First-principles data

1. HfTa4Fe5 in P4/mmm: r2SCAN + spin-orbit coupling μ₀H_a 12 T, magnetic hardness parameter κ 4.29, theoretical maximum energy product 22 kJ/m³, spin-only magnetisation 0.33 T